DFT results

* GaAl2InPAs3 (Pm, No. 6): HSE06 cell volume V 188.2 Å³, number of atoms in the cell 8
* Tl2InTaS2 (R3m, No. 160): r2SCAN+rVV10 cell volume V (hexagonal axes) 424.3 Å³, number of atoms in the cell 18
* LiNbRuSi (F-43m, No. 216): r2SCAN0 cell volume V 213.1 Å³, number of atoms in the cell 16
* IrCoNiAl3 (P3m1, No. 156): LDA cell volume V (6 atoms) 71.86 Å³, volume per atom 11.98 Å³
* ZrRuFeSi (F-43m, No. 216): PBEsol cell volume V (Z = 4) 218.5 Å³
* V2CoIr5 (Pbam, No. 55): r2SCAN cell volume V 214.2 Å³, number of atoms in the cell 16
* Zr2CuAs4 (P-4m2, No. 115): LDA cell volume V 125.2 Å³, number of formula units Z 1
* Ag2MgGeS4 (Ama2, No. 40): PBEsol cell volume V (32 atoms) 697.1 Å³
* LaOsIrB2 (Fdd2, No. 43): PBE cell volume V 620.4 Å³, number of formula units Z 8
* LuNiGa5 (P4/mmm, No. 123): SevenNet-0 (machine-learned potential) cell volume V 121.1 Å³, number of formula units Z 1
* TlInSeS (R3m): HSE06+D3 cell volume V (hexagonal axes) 292.4 Å³, number of formula units Z 3
* TbGa (Cmcm): r2SCAN cell volume V 192.2 Å³, number of formula units Z 4
* Mn3In2Cl8 (C2/m, No. 12): r2SCAN+U+rVV10 cell volume V (Z = 2) 710.8 Å³, volume per atom 27.34 Å³
* antifluorite potassium hexachlororhenate(IV) (Fm-3m, No. 225): PET-OMat-S (machine-learned potential) cell volume V (36 atoms) 1019 Å³
* Ba3Sc2V2As2O5 (I4/mmm, No. 139): r2SCAN cell volume V (28 atoms) 502.9 Å³
* LaRhSi3 (I4mm, No. 107): SevenNet-0 (machine-learned potential) cell volume V (Z = 2) 182.2 Å³
* Y3S5 (P2_1/c, No. 14): r2SCAN+rVV10 cell volume V 686.1 Å³, number of atoms in the cell 32
* Ta2NbN3 (P6_3/mmc, No. 194): LDA cell volume V (12 atoms) 125.0 Å³, volume per atom 10.42 Å³
* Ni4Be2Al3 (I4/mmm, No. 139): PBE cell volume V (18 atoms) 198.0 Å³
* SnSiGe2 (R3m): MACE-MPA-0 (machine-learned potential) cell volume V (hexagonal axes, 12 atoms) 303.1 Å³, volume per atom 25.26 Å³
* Ru3As2 (Pm, No. 6): r2SCAN+rVV10 cell volume V 1220 Å³, number of formula units Z 16
* Ge2N2O (Cmc2_1, No. 36): r2SCAN cell volume V (Z = 4) 276.1 Å³, volume per atom 13.80 Å³
* Ag4P2S7 (C2/c, No. 15): r2SCAN cell volume V (Z = 4) 1114 Å³
* Cu7Hf16N16Se12 (R3m, No. 160): r2SCAN cell volume V (hexagonal axes) 2329 Å³, number of formula units Z 3